In2PAs (space group R-3m); PBE; unit cell volume (hexagonal axes) 275.3 Å³; number of formula units Z 3